crystal & space group & functional & result \\
\hline
Ca2WO5 & P21/c & hybrid DFT (HSE06) & cell volume (Z = 4) 411.8 Å³ \\
PdTi2Mg2 & I4/mmm, tetragonal & DFT (r2SCAN) & cell volume 180.9 Å³; number of formula units Z 2 \\
Al6Sr4O13 & I-43m, cubic & DFT (r2SCAN) & cell volume 744.7 Å³; number of atoms in the cell 46; volume per atom 16.19 Å³ \\
YAgZrS4 & Imma & DFT (r2SCAN) & cell volume 662.5 Å³; number of formula units Z 4; volume per atom 23.66 Å³ \\